Computed values

When an YScO₃/Pb₀.₅Ba₀.₅TiO₃ heterostructure (substrate: SrTiO₃(001)) is calculated with a dielectric-dependent hybrid + SOC (remark: this method failed a lab check: barrier for electrons), the conduction band discontinuity ΔEc (positive if higher in Pb0.5Ba0.5TiO3) is -3.230 eV.
When a Ba₀.₅Sr₀.₅Hf₀.₅Sn₀.₅O₃/Ba₀.₅Pb₀.₅Zr₀.₇₅Ge₀.₂₅O₃ heterostructure (substrate: Ba₀.₅Sr₀.₅Hf₀.₅Sn₀.₅O₃(001)) is calculated with a dielectric-dependent hybrid + SOC (remark: this method failed a lab check: barrier for electrons), the conduction band discontinuity ΔEc (positive if higher in Ba₀.₅Pb₀.₅Zr₀.₇₅Ge₀.₂₅O₃) is -1.232 eV.
When a KNbO₃/SrTi₀.₇₅Zr₀.₂₅O₃ heterostructure (substrate: SrTiO₃(001)) is calculated with a dielectric-dependent hybrid + SOC (remark: this method failed a lab check: barrier for electrons), the conduction band discontinuity ΔEc (positive if higher in SrTi0.75Zr0.25O3) is 0.662 eV.
We ran HSE06 + SOC on an InSb/InSb0.75As0.25 heterostructure (substrate: InSb0.75As0.25(001)) (remark: a layer has next to no gap) and found that its conduction band discontinuity ΔEc (positive if higher in InSb0.75As0.25) is -0.317 eV, its valence band discontinuity ΔEv (positive if higher in InSb) is 0.160 eV, its calculated band gap of InSb is 0.106 eV and its calculated band gap of InSb0.75As0.25 is -0.051 eV.
When InAs0.4375P0.5625/In0.3125Al0.4375Ga0.25As on In0.3125Al0.4375Ga0.25As(001) is calculated with HSE06 + SOC, the conduction band discontinuity ΔEc (positive if higher in In₀.₃₁₂₅Al₀.₄₃₇₅Ga₀.₂₅As) is 0.441 eV, the valence band discontinuity ΔEv (positive if higher in InAs₀.₄₃₇₅P₀.₅₆₂₅) is 0.113 eV, the calculated band gap of InAs₀.₄₃₇₅P₀.₅₆₂₅ is 0.907 eV and the calculated band gap of In₀.₃₁₂₅Al₀.₄₃₇₅Ga₀.₂₅As is 1.46 eV.
We ran HSE06 + SOC on an In₀.₃₁₂₅Ga₀.₆₈₇₅As₀.₇₅P₀.₂₅/Al₀.₅₆₂₅In₀.₄₃₇₅P heterostructure (substrate: GaAs(001)) and found that its conduction band discontinuity ΔEc (positive if higher in Al0.5625In0.4375P) is 0.227 eV, its valence band discontinuity ΔEv (positive if higher in In₀.₃₁₂₅Ga₀.₆₈₇₅As₀.₇₅P₀.₂₅) is 0.788 eV, its calculated band gap of In₀.₃₁₂₅Ga₀.₆₈₇₅As₀.₇₅P₀.₂₅ is 1.16 eV and its calculated band gap of Al0.5625In0.4375P is 2.18 eV.
When a Zn₀.₇₅Cd₀.₂₅O/Zn₀.₆₂₅Mg₀.₃₇₅O heterostructure (substrate: ZnO(101̄0)) is calculated with HSE06 + SOC, the conduction band discontinuity ΔEc (positive if higher in Zn0.625Mg0.375O) is 0.980 eV, the calculated band gap of Zn0.75Cd0.25O is 1.92 eV and the calculated band gap of Zn0.625Mg0.375O is 3.31 eV.
When a Ga₀.₅Al₀.₅N/Ga₀.₈₁₂₅In₀.₁₈₇₅N heterostructure (substrate: GaN(0001)) is calculated with HSE06 + SOC, the conduction band discontinuity ΔEc (positive if higher in Ga0.8125In0.1875N) is -1.104 eV, the calculated band gap of Ga0.5Al0.5N is 4.121 eV and the calculated band gap of Ga0.8125In0.1875N is 2.385 eV.